At the r2SCAN level, Mn$_{2}$Ga (Pnma) shows a maximum local spin magnetic moment μ$_{spin}$ within a sphere of 3.61 μB, a mean spin-splitting energy over the uppermost 1 eV of the occupied bands of 0.061 eV, a splitting between spin-up and spin-down bands averaged over the bottom 1 eV of empty states of 0.067 eV, a maximum current spin polarization of 12 % and a stabilization energy of the best altermagnetic state over the best competing magnetic state of 6.1 meV per magnetic atom.

According to r2SCAN, Zn$_{4}$Al$_{3}$ (P$\bar{1}$) has a mean Bader atomic volume of zinc of 16.2 Å^3 and a mean Bader atomic volume of aluminum of 13.9 Å^3.

At the r2SCAN level, Rb$_{2}$Co$_{3}$S$_{4}$ (Ibam) shows an rms atomic displacement of rubidium per Cartesian direction at 0 K of 0.054 angstrom, an rms atomic displacement of cobalt per Cartesian direction at 0 K of 0.048 angstrom and an rms atomic displacement of sulfur per Cartesian direction at 0 K of 0.055 angstrom.

At the r2SCAN level, Pt12Si5 (I4/m) shows an imaginary part of the interband dielectric function averaged over 800–2500 nm of 33.9, a spectrally averaged (700–1350 nm) volume-normalised absorption of a small nanosphere in water of 4.5 μm² per μm³ and a spectrally averaged (400–700 nm) volume-normalised absorption of a small nanosphere in water of 15.0 μm² per μm³.

At the CHGNet 0.3.0 (machine-learned potential) level, LiGaSeS (I2$_{1}$2$_{1}$2$_{1}$) ((001) biaxial strain, ε$_{∥}$ = +1.5%, ε$_{⊥}$ = 0) shows an E$_{strained}$ − E$_{unstrained}$ of 1.960 meV/atom and an average in-plane stress (σ$_{xx}$ + σ$_{yy}$)/2 (tensile > 0) of 0.934 GPa.

According to r2SCAN, TaVCo2 (P4/mmm) has a reflectivity at 450 nm of 55 %, a reflectivity at 550 nm of 51 %, a reflectivity at 633 nm of 50 % and a reflectivity at 650 nm of 50 %.

According to r²SCAN+U+rVV10, La3CuO6 (P2/m) has an E$_{f}$ of -3.0 eV atom⁻¹.

According to HSE06, Mg4CdSe5 (R3m) has a BTE-calculated a-axis lattice thermal conductivity κ$_{L}$ at room temperature at the HSE06 level of 11.95 W/(m K), a b-axis lattice thermal conductivity at room temperature (HSE06, phonon BTE) of 11.95 W/(m K), a κ$_{L}$ along c at room temperature (HSE06, phonon BTE) of 5.39 W/(m K), a Λ$_{50}$ at room temperature (phonon BTE, HSE06) of 64.4 nm, an average isotopically pure lattice thermal conductivity at room temperature (BTE, HSE06) of 10.34 W/(m K) and a 4ph share of the total scattering rate of heat-carrying phonons at room temperature (HSE06 phonon BTE) of 15.4 %.

According to LDA, Ti$_{4}$Ga$_{3}$Hg (I4/mmm) (lattice fixed to that of Ti$_{4}$Cu$_{3}$Hg) has an average DOS within approximately ±0.2 eV of the Fermi level of 0.747 states/eV per atom.

According to HSE06+BSE, HfCl$_{4}$ (hafnium tetrachloride) (I$\bar{4}$2m) (lattice fixed to that of TiCl$_{4}$) has a binding energy E$_{bind}$ of the lowest momentum-direct exciton of 2.501 eV, an energy of the lowest optically active exciton of 4.163 eV and a refractive index n at 589 nm with electron-hole interaction of 1.810.

According to r2SCAN, half-Heusler MgAuSn (F-43m) has a bandgap calculated with spin–orbit coupling (SOC) of 0.00 eV.

At the HSE06 + SOC level, Ag$_{2}$Bi$_{2}$O$_{2}$SeS (P4mm) shows an intrinsic S at T = 600 K (DOS scattering model) of -749 μV/K and an intrinsic S at T = 900 K (DOS scattering model) of -503 μV/K.

According to r2SCAN, Be$_{32}$AsSe$_{31}$ (P$\bar{4}$3m) has a volume of 17 Å³ per atom.

According to rSCAN, NaLi2LaSb2 (P-3m1) has an E$_{f}$ of -1.0 eV atom⁻¹.

According to r2SCAN, La2FeZnC (P4/mmm) (remark: metallic, and in good metals electrons carry most of the heat) has a Pugh's ratio B/G of 1.97, a longitudinal sound velocity of 4.50 km s⁻¹, a transverse sound velocity of 2.48 km s⁻¹, a Debye velocity of 2.76 km s⁻¹, a Debye characteristic temperature of 295 K and a minimal lattice thermal conductivity (k$_{min}$) of 0.68 W/(m K).

At the r2SCAN level, RuIr$_{5}$Ga$_{6}$ (Immm) shows a Ru 4d PDOS at E$_{F}$ (states/eV/Ru atom) of 0.21, an Ir 5d PDOS at E$_{F}$ (states/eV/Ir atom) of 0.17, a Ga 4s PDOS at E$_{F}$ (states/eV/Ga atom) of 0.040 and a Ga 4p PDOS at E$_{F}$ (states/eV/Ga atom) of 0.050.

At the r2SCAN level, CaY2F8 (C2/m) (remark: elastically unstable) shows an elastic constant C$_{44}$ of 10.4 GPa, an elastic constant C$_{55}$ of 36.4 GPa, an elastic constant C$_{66}$ of -12.4 GPa, an elastic constant C$_{15}$ of -1.2 GPa, an elastic constant C$_{25}$ of -1.0 GPa and an elastic constant C$_{35}$ of -12.4 GPa.

According to r2SCAN, RuZnSn (I4/mmm) has a shortest Ru–Zn bond length of 2.57 angstrom and a shortest Ru–Sn bond length of 2.78 angstrom.

At the PET-OMat-S (machine-learned potential) level, TiNi$_{4}$Cu$_{3}$ (I4/mmm) shows a wavenumber of the lowest-lying optical phonon at the Brillouin zone centre (negative if imaginary) of 146.1 cm⁻¹.

According to Boltzmann equation in PET-MAD, on a structure that the potential relaxed and DFT didn't, P$_{2}$O$_{5}$ (phosphorus(V) oxide) (Fdd2) (temperature: 300, grain: 20) has a MLIP-BTE ⟨κ$_{lat}$⟩ at room temperature of 2.68 W/(m K), a largest principal value of the lattice thermal conductivity tensor at room temperature (machine learning interatomic potential, phonon BTE) of 3.33 W/(m K), a lowest directional lattice thermal conductivity at room temperature from the Boltzmann transport equation with a machine-learning interatomic potential of 1.75 W/(m K), an anisotropy factor κ$_{lat}$(max)/κ$_{lat}$(min) at room temperature from the BTE with MLIP force constants of 1.90, an orientation-averaged phonon thermal conductivity at room temperature excluding phonon-isotope scattering (BTE with MLIP force constants) of 2.68 W/(m K) and a mean frequency-normalised phonon linewidth at room temperature from MLIP-based Boltzmann transport of 2.90 %.

At the PBEsol level, In$_{6}$N$_{3}$P$_{2}$As (Pmm2) shows an E$_{f}$ of 0.2 eV atom⁻¹.

At the r2SCAN level, the (110) surface of AuZnGe (F-43m) (4.3 Å film) shows a surface energy per unit area of 0.8 J/m².

At the r2SCAN level, SrCa$_{2}$Si$_{3}$O$_{9}$ (P$\bar{1}$) shows an effective mass of electrons of 0.47 m0.

According to HSE06, Zr4SnSe8 (R-3m) has a bandgap calculated with spin–orbit coupling (SOC) of 0.00 eV.